DFT results

Task: estimate the SevenNet-l3i5 (machine-learned potential) result for RhCu (I41/amd).
Answer: lowest optical-branch frequency at the BZ center (negative for an imaginary mode) 98.04 cm^-1

Task: estimate the r²SCAN result for AlAg5 (P4/mmm).
Answer: lowest optical-branch frequency at the BZ center (negative for an imaginary mode) 55.15 cm^-1

Q: What does GGA-PBEsol give for GaCoRuTi (F-43m) (at a pressure of 8 GPa)?
A: The lowest optical-branch frequency at the BZ center (negative for an imaginary mode) is 243.4 cm^-1.

Task: estimate the PET-OMAD-S (machine-learned potential) result for AgZnGa (I4mm).
Answer: lowest optical-branch frequency at the BZ center (negative for an imaginary mode) 104.8 cm^-1

Task: estimate the MACE-MPA-0 (machine-learned potential) result for Cr5Ti (C2/m) (-2.4% isotropic strain within the (010) plane).
Answer: lowest optical-branch frequency at the BZ center (negative for an imaginary mode) 182.7 cm^-1

Q: What does GGA-PBEsol give for Sr4PtAu (P4/mmm)?
A: The lowest optical-branch frequency at the BZ center (negative for an imaginary mode) is 40.46 cm^-1, the 300 K lattice-scattering resistivity in the basal plane is 34.01 uOhm cm, the e-ph resistivity at 300 K (I ∥ c) is 32.16 uOhm cm, the electron-phonon coupling constant λ is 0.363 and the conduction-electron mean free path at 300 K is 8.606 nm.

Task: estimate the PET-OMat-S (machine-learned potential) result for SnGe5Se6 (P2/m).
Answer: lowest optical-branch frequency at the BZ center (negative for an imaginary mode) -107.1 cm^-1

Q: What does SevenNet-l3i5 (machine-learned potential) give for Zr2Hf2CN3 (P3m1)?
A: The lowest optical-branch frequency at the BZ center (negative for an imaginary mode) is 85.42 cm^-1.

Q: What does LDA give for BiSeBr (bismuth selenide bromide) (P21/m)?
A: The lowest optical-branch frequency at the BZ center (negative for an imaginary mode) is 29.04 cm^-1.

Task: estimate the HSE result for D022 Ni3Ta (-1.2% isotropic strain within the (001) plane).
Answer: lowest optical-branch frequency at the BZ center (negative for an imaginary mode) 159.7 cm^-1

Q: What does GGA-PBEsol give for SrZrO3 (Pnma) (+2% biaxial strain in the (001) plane, other dimensions held)?
A: The lowest optical-branch frequency at the BZ center (negative for an imaginary mode) is 86.60 cm^-1, the one-third of the trace of the high-frequency dielectric tensor is 4.670 and the long-wavelength index of refraction (isotropic average) is 2.161.

Task: estimate the r²SCAN result for NbGaBa2O6 (Fm-3m) (+3% isotropic strain within the (111) plane).
Answer: lowest optical-branch frequency at the BZ center (negative for an imaginary mode) 112.9 cm^-1, one-third of the trace of the high-frequency dielectric tensor 4.757, long-wavelength index of refraction (isotropic average) 2.181 and signed birefringence (n_ε − n_ω) -0.025

Task: estimate the GGA-PBEsol result for NbZrGe2Sb2 (P4mm).
Answer: lowest optical-branch frequency at the BZ center (negative for an imaginary mode) 103.9 cm^-1

Q: What does PET-MAD-S 1.6 (machine-learned potential) give for Pb3CdS2Se2 (R3m)?
A: The lowest optical-branch frequency at the BZ center (negative for an imaginary mode) is 36.13 cm^-1.

Task: estimate the GGA-PBEsol result for Ca2SnO4 (dicalcium stannate) (Pbam) (+3% biaxial strain parallel to (001), zero out-of-plane strain).
Answer: lowest optical-branch frequency at the BZ center (negative for an imaginary mode) 97.91 cm^-1

Q: What does r2SCAN+D3(BJ) give for Sn2HfS6 (R-3) (at a pressure of 1.5 GPa)?
A: The lowest optical-branch frequency at the BZ center (negative for an imaginary mode) is 35.36 cm^-1.

Q: What does LDA give for cubic monocalcium silicate perovskite (Pm-3m) (+1.5% isotropic strain within the (110) plane)?
A: The lowest optical-branch frequency at the BZ center (negative for an imaginary mode) is 195.8 cm^-1, the one-third of the trace of the high-frequency dielectric tensor is 3.823 and the long-wavelength index of refraction (isotropic average) is 1.955.
Measurements on unstrained CaSiO3 (phase not stated) find a refractive index of 1.62.

Q: What does SevenNet-l3i5 (machine-learned potential) give for CuPdScGe2 (I-4m2)?
A: The lowest optical-branch frequency at the BZ center (negative for an imaginary mode) is 66.20 cm^-1.

Task: estimate the GGA-PBEsol result for CuNiSr2P2 (P-6m2).
Answer: lowest optical-branch frequency at the BZ center (negative for an imaginary mode) 95.93 cm^-1, 300 K lattice-scattering resistivity in the basal plane 13.46 uOhm cm, electron-phonon coupling constant λ 0.208 and conduction-electron mean free path at 300 K 11.08 nm

Task: estimate the r²SCAN result for cubic ReO3 (Pm-3m) (at 12 GPa).
Answer: lowest optical-branch frequency at the BZ center (negative for an imaginary mode) 377.1 cm^-1

Q: What does SevenNet-l3i5 (machine-learned potential) give for Er3As2S (P-3m1) (with the lattice vectors of Sc3As2S)?
A: The lowest optical-branch frequency at the BZ center (negative for an imaginary mode) is 89.91 cm^-1.

Q: What does GGA-PBEsol give for CoTi3 (P63/mmc) (with the lattice vectors of Ti3Ga)?
A: The lowest optical-branch frequency at the BZ center (negative for an imaginary mode) is -153.5 cm^-1.

Q: What does BEEF-vdW give for SnPb3Se4 (R-3m)?
A: The lowest optical-branch frequency at the BZ center (negative for an imaginary mode) is -29.98 cm^-1.

Task: estimate the BEEF-vdW result for Al3Co (P4/mmm).
Answer: lowest optical-branch frequency at the BZ center (negative for an imaginary mode) 103.6 cm^-1

Task: estimate the GGA-PBEsol result for ordered Mg0.6Zn0.4Te (I-4m2) (uniaxial strain ∥ [001]: +1.5%).
Answer: lowest optical-branch frequency at the BZ center (negative for an imaginary mode) 31.54 cm^-1, one-third of the trace of the high-frequency dielectric tensor 6.824, long-wavelength index of refraction (isotropic average) 2.612 and signed birefringence (n_ε − n_ω) -0.030

Task: estimate the MACE-MPA-0 (machine-learned potential) result for ordered CdS0.75Se0.25 (I4/mmm) (uniaxial strain ∥ [100]: +1%).
Answer: lowest optical-branch frequency at the BZ center (negative for an imaginary mode) 36.81 cm^-1

Task: estimate the GGA-PBEsol result for Pt3Mo (R-3m).
Answer: lowest optical-branch frequency at the BZ center (negative for an imaginary mode) 53.68 cm^-1

Task: estimate the HSE result for Li2Pt3 (P-3m1).
Answer: lowest optical-branch frequency at the BZ center (negative for an imaginary mode) 31.01 cm^-1

Task: estimate the r²SCAN result for K4SeSO6 (P3m1) (-3% biaxial strain in the (0001) plane, other dimensions held).
Answer: lowest optical-branch frequency at the BZ center (negative for an imaginary mode) -66.60 cm^-1, one-third of the trace of the high-frequency dielectric tensor 2.528, long-wavelength index of refraction (isotropic average) 1.590 and signed birefringence (n_ε − n_ω) -0.043

Q: What does PET-OMat-S+D3(BJ) (machine-learned potential) give for GaCuSeTe (I212121) (+2.4% isotropic strain within the (100) plane)?
A: The lowest optical-branch frequency at the BZ center (negative for an imaginary mode) is 51.20 cm^-1.

Task: estimate the SevenNet-l3i5 (machine-learned potential) result for MoRb2O2S2 (C2/c).
Answer: lowest optical-branch frequency at the BZ center (negative for an imaginary mode) 30.86 cm^-1

Q: What does GGA-PBEsol give for L12 Pd3Ti (-1% isotropic strain within the (001) plane)?
A: The lowest optical-branch frequency at the BZ center (negative for an imaginary mode) is 139.3 cm^-1.